DFT-PBEsol predicts that Al3Mn2Ru in P4/mmm, No. 123 (remark: another spin order may be lower) has a total magnetic moment of 4.20 μB per formula unit.
r2SCANh gives Nb16Ca7BaO32 in Cm, No. 8 a magnetic moment of 0.00 μB/formula unit.
DFT (r2SCAN) predicts that InTaS2 in P-6m2 has a net moment of 0.00 μB/formula unit.
r2SCAN+rVV10 gives PF5 in P6_3/mmc, No. 194 a net magnetic moment of 0.00 μB/formula unit.